According to r²SCAN+rVV10 with HSE06 band edges, Pm-3m TiRu(110) deposited on Fd-3m Bi2Sn2O7(110) (remark: this method failed a lab check: a barrier's change between two metals on one substrate) has an electron Schottky barrier of 0.646 eV and a hole Schottky barrier of 2.86 eV. According to r²SCAN+rVV10 with HSE06 band edges, P4/mmm CoPt(001) on Fm-3m NiO(100) (remark: this method failed a lab check: a barrier's change between two metals on one substrate) has an electron Schottky barrier of 2.51 eV and a hole Schottky barrier of 2.11 eV. According to r²SCAN with HSE06 band edges, an YGa6/N-terminated diamond(100) Schottky contact (remark: this method failed its lab check) has an electron Schottky barrier of 3.44 eV and a hole Schottky barrier of 1.85 eV. According to r²SCAN+rVV10 with HSE06 band edges, Pm-3m LaZn(111) deposited on Fm-3m Mg2Si(111) (remark: this method failed a lab check: a barrier's change between two metals on one substrate) has an electron Schottky barrier of -0.0587 eV and a hole Schottky barrier of 0.596 eV.